DFT results

compound & symmetry & case & functional & remark & result \\
\hline
ZrNI & R-3m & holes & HSE06+SOC & - & Seebeck coefficient at 900 K (doping 1e+18 per cm³) 553 μV/K; Seebeck coefficient at 900 K (doping 1e+19 per cm³) 386 μV/K; Seebeck coefficient at 900 K (doping 1e+20 per cm³) 199 μV/K; Seebeck coefficient at 900 K (doping 1e+21 per cm³) 65 μV/K \\
La2O3 & R-3c & conduction electrons & HSE06+SOC & - & Seebeck coefficient at 900 K (doping 1e+18 per cm³) -603 μV/K; Seebeck coefficient at 900 K (doping 1e+19 per cm³) -406 μV/K; Seebeck coefficient at 900 K (doping 1e+20 per cm³) -227 μV/K; Seebeck coefficient at 900 K (doping 1e+21 per cm³) -133 μV/K \\
K2NiF4-type Ba2ZrO4 & - & conduction electrons & r²SCAN+SOC & - & Seebeck coefficient at 900 K (doping 1e+18 per cm³) -626 μV/K; Seebeck coefficient at 900 K (doping 1e+19 per cm³) -427 μV/K; Seebeck coefficient at 900 K (doping 1e+20 per cm³) -231 μV/K; Seebeck coefficient at 900 K (doping 1e+21 per cm³) -82 μV/K \\
YScN2 & R-3m & p-type transport & HSE06+SOC & - & Seebeck coefficient at 900 K (doping 1e+18 per cm³) 536 μV/K; Seebeck coefficient at 900 K (doping 1e+19 per cm³) 455 μV/K; Seebeck coefficient at 900 K (doping 1e+20 per cm³) 265 μV/K; Seebeck coefficient at 900 K (doping 1e+21 per cm³) 107 μV/K \\
cubic YOF & F-43m & electrons & HSE06+SOC & - & Seebeck coefficient at 900 K (doping 1e+18 per cm³) -826 μV/K; Seebeck coefficient at 900 K (doping 1e+19 per cm³) -628 μV/K; Seebeck coefficient at 900 K (doping 1e+20 per cm³) -430 μV/K; Seebeck coefficient at 900 K (doping 1e+21 per cm³) -239 μV/K \\
PtAs2 & Pa-3 & holes & r²SCAN+SOC & The undoped crystal's own electrons and holes change the coefficient by 10 μV/K or more up to 10¹⁹ per cm³ at 600 K and up to 10¹⁹ at 900 K, and the second set's often at heavier doping and lower temperature too. Those values hang on the gap, and on giving electrons and holes the same relaxation time. r2SCAN usually makes a gap too narrow. HSE06 gives these bands a gap of 0.64 eV & Seebeck coefficient at 900 K (doping 1e+18 per cm³) 22 μV/K; Seebeck coefficient at 900 K (doping 1e+19 per cm³) 190 μV/K; Seebeck coefficient at 900 K (doping 1e+20 per cm³) 282 μV/K; Seebeck coefficient at 900 K (doping 1e+21 per cm³) 122 μV/K \\
BaIrP & P213 & p-type transport & HSE06+SOC & - & Seebeck coefficient at 900 K (doping 1e+18 per cm³) 11 μV/K; Seebeck coefficient at 900 K (doping 1e+19 per cm³) 11 μV/K; Seebeck coefficient at 900 K (doping 1e+20 per cm³) 11 μV/K; Seebeck coefficient at 900 K (doping 1e+21 per cm³) 14 μV/K \\
BaS3O9 & P21 & holes & r²SCAN+SOC & The holes are so heavy that they may hop rather than move in bands, which the calculation assumes & Seebeck coefficient at 900 K (doping 1e+18 per cm³) 807 μV/K; Seebeck coefficient at 900 K (doping 1e+19 per cm³) 608 μV/K; Seebeck coefficient at 900 K (doping 1e+20 per cm³) 409 μV/K; Seebeck coefficient at 900 K (doping 1e+21 per cm³) 205 μV/K \\
MgTe2O5 & Pbcn & p-type transport & r²SCAN+SOC & - & Seebeck coefficient at 900 K (doping 1e+18 per cm³) 612 μV/K; Seebeck coefficient at 900 K (doping 1e+19 per cm³) 414 μV/K; Seebeck coefficient at 900 K (doping 1e+20 per cm³) 223 μV/K; Seebeck coefficient at 900 K (doping 1e+21 per cm³) 74 μV/K \\
Sr2Mg(BO3)2 & C2/m & p-type transport & r²SCAN+SOC & - & Seebeck coefficient at 900 K (doping 1e+18 per cm³) 779 μV/K; Seebeck coefficient at 900 K (doping 1e+19 per cm³) 581 μV/K; Seebeck coefficient at 900 K (doping 1e+20 per cm³) 383 μV/K; Seebeck coefficient at 900 K (doping 1e+21 per cm³) 189 μV/K \\
Ca2VN3 & C2/c & electrons & r²SCAN+SOC & - & Seebeck coefficient at 900 K (doping 1e+18 per cm³) -764 μV/K; Seebeck coefficient at 900 K (doping 1e+19 per cm³) -566 μV/K; Seebeck coefficient at 900 K (doping 1e+20 per cm³) -368 μV/K; Seebeck coefficient at 900 K (doping 1e+21 per cm³) -174 μV/K \\
MoN2 & P-6m2 & p-type transport & HSE06+SOC & - & Seebeck coefficient at 900 K (doping 1e+18 per cm³) 539 μV/K; Seebeck coefficient at 900 K (doping 1e+19 per cm³) 346 μV/K; Seebeck coefficient at 900 K (doping 1e+20 per cm³) 176 μV/K \\
CdP2 & I4122 & holes & HSE06+SOC & - & Seebeck coefficient at 900 K (doping 1e+18 per cm³) 632 μV/K; Seebeck coefficient at 900 K (doping 1e+19 per cm³) 435 μV/K; Seebeck coefficient at 900 K (doping 1e+20 per cm³) 242 μV/K; Seebeck coefficient at 900 K (doping 1e+21 per cm³) 86 μV/K \\
YMgGa & P-62m & conduction electrons & r²SCAN+SOC & The undoped crystal's own electrons and holes change the coefficient by 10 μV/K or more up to 10²¹ per cm³ at 300 K, up to 10²¹ at 600 K and up to 10²¹ at 900 K, and the second set's often at heavier doping and lower temperature too. Those values hang on the overlap, and on giving electrons and holes the same relaxation time. r2SCAN can close a real gap. HSE06 gives these bands no gap & Seebeck coefficient at 900 K (doping 1e+18 per cm³) -29 μV/K; Seebeck coefficient at 900 K (doping 1e+19 per cm³) -30 μV/K; Seebeck coefficient at 900 K (doping 1e+20 per cm³) -36 μV/K; Seebeck coefficient at 900 K (doping 1e+21 per cm³) -63 μV/K \\
Sr10(PO4)6S & P-3 & p-type transport & r²SCAN+SOC & The holes are so heavy that they may hop rather than move in bands, which the calculation assumes & Seebeck coefficient at 900 K (doping 1e+18 per cm³) 755 μV/K; Seebeck coefficient at 900 K (doping 1e+19 per cm³) 556 μV/K; Seebeck coefficient at 900 K (doping 1e+20 per cm³) 357 μV/K; Seebeck coefficient at 900 K (doping 1e+21 per cm³) 146 μV/K \\
cubic Sc2O3 & - & p-type transport & r²SCAN+SOC & - & Seebeck coefficient at 900 K (doping 1e+18 per cm³) 825 μV/K; Seebeck coefficient at 900 K (doping 1e+19 per cm³) 626 μV/K; Seebeck coefficient at 900 K (doping 1e+20 per cm³) 428 μV/K; Seebeck coefficient at 900 K (doping 1e+21 per cm³) 227 μV/K \\
Li2SrSiO4 & P3121 & conduction electrons & r²SCAN+SOC & - & Seebeck coefficient at 900 K (doping 1e+18 per cm³) -586 μV/K; Seebeck coefficient at 900 K (doping 1e+19 per cm³) -389 μV/K; Seebeck coefficient at 900 K (doping 1e+20 per cm³) -200 μV/K; Seebeck coefficient at 900 K (doping 1e+21 per cm³) -63 μV/K \\
LaOSe & Cmce & p-type transport & r²SCAN+SOC & The undoped crystal's own electrons and holes change the coefficient by 10 μV/K or more up to 10¹⁹ per cm³ at 900 K, and the second set's often at heavier doping and lower temperature too. Those values hang on the gap, and on giving electrons and holes the same relaxation time. r2SCAN usually makes a gap too narrow. HSE06 gives these bands a gap of 1.38 eV & Seebeck coefficient at 900 K (doping 1e+18 per cm³) 115 μV/K; Seebeck coefficient at 900 K (doping 1e+19 per cm³) 398 μV/K; Seebeck coefficient at 900 K (doping 1e+20 per cm³) 224 μV/K; Seebeck coefficient at 900 K (doping 1e+21 per cm³) 50 μV/K \\
CsZn2HP2O8 & Cmce & conduction electrons & HSE06+SOC & - & Seebeck coefficient at 900 K (doping 1e+18 per cm³) -549 μV/K; Seebeck coefficient at 900 K (doping 1e+19 per cm³) -352 μV/K; Seebeck coefficient at 900 K (doping 1e+20 per cm³) -167 μV/K \\
LuOI & P4/nmm & p-type transport & r²SCAN+SOC & - & Seebeck coefficient at 900 K (doping 1e+18 per cm³) 791 μV/K; Seebeck coefficient at 900 K (doping 1e+19 per cm³) 593 μV/K; Seebeck coefficient at 900 K (doping 1e+20 per cm³) 395 μV/K; Seebeck coefficient at 900 K (doping 1e+21 per cm³) 200 μV/K \\
SrCaP2 & P-62m & electrons & r²SCAN+SOC & The undoped crystal's own electrons and holes change the coefficient by 10 μV/K or more up to 10¹⁹ per cm³ at 900 K, and the second set's often at heavier doping and lower temperature too. Those values hang on the gap, and on giving electrons and holes the same relaxation time. r2SCAN usually makes a gap too narrow. HSE06 gives these bands a gap of 1.11 eV & Seebeck coefficient at 900 K (doping 1e+18 per cm³) -292 μV/K; Seebeck coefficient at 900 K (doping 1e+19 per cm³) -504 μV/K; Seebeck coefficient at 900 K (doping 1e+20 per cm³) -333 μV/K; Seebeck coefficient at 900 K (doping 1e+21 per cm³) -149 μV/K \\
ordered GaSb0.75As0.25 & I-42m & conduction electrons & HSE06+SOC & - & Seebeck coefficient at 900 K (doping 1e+18 per cm³) -460 μV/K; Seebeck coefficient at 900 K (doping 1e+19 per cm³) -305 μV/K; Seebeck coefficient at 900 K (doping 1e+20 per cm³) -153 μV/K \\
RhSbSe & P213 & holes & r²SCAN+SOC & The undoped crystal's own electrons and holes change the coefficient by 10 μV/K or more up to 10¹⁹ per cm³ at 900 K, and the second set's often at heavier doping and lower temperature too. Those values hang on the gap, and on giving electrons and holes the same relaxation time. r2SCAN usually makes a gap too narrow. HSE06 gives these bands a gap of 1.13 eV & Seebeck coefficient at 900 K (doping 1e+18 per cm³) 303 μV/K; Seebeck coefficient at 900 K (doping 1e+19 per cm³) 478 μV/K; Seebeck coefficient at 900 K (doping 1e+20 per cm³) 324 μV/K; Seebeck coefficient at 900 K (doping 1e+21 per cm³) 144 μV/K \\
chalcopyrite MgGeSb2 & - & p-type transport & HSE06+SOC & - & Seebeck coefficient at 900 K (doping 1e+18 per cm³) 492 μV/K; Seebeck coefficient at 900 K (doping 1e+19 per cm³) 370 μV/K; Seebeck coefficient at 900 K (doping 1e+20 per cm³) 198 μV/K; Seebeck coefficient at 900 K (doping 1e+21 per cm³) 77 μV/K \\